First-principles data

Pb2CdSeS2 in No. 15
functional: r2SCAN
unit cell volume: 612.3 Å³
number of formula units Z: 4